{"formula": "BiFeO4", "sg": "I41md", "case": "double counting: following, bands: pbesol, kelvin: 600, wavelength: 633", "xc": "PBEsol+DMFT at 600 K with a U on the anions", "remark": "as a metal, which may be false", "energy gap of the paramagnetic phase in the DMFT optical-response calculation [eV]": 0.0, "633 nm optical reflectivity within DMFT [%]": 15, "DMFT absorption coefficient at 633 nm [per μm]": 4.0, "DMFT optical spectral weight below 0.5 eV relative to band theory [%]": 17, "DMFT solar absorptance of a flat metal surface [%]": 85, "T_vis of a 10 nm metal film from DMFT [%]": 84}